Simulation summary

V6O11F (space group C2) | r2SCAN+U | formation energy: -2.53 eV/atom
AlBGa2N3Sb (space group Pm) | DFT (PBEsol) | formation energy: -0.34 eV/atom
Bi2SbTe3 (space group P-3m1) | r2SCAN+D3(BJ) | formation energy: -0.21 eV/atom
Co4NbTi5 (space group P4/mmm) | DFT (PBEsol) | formation energy: -0.32 eV/atom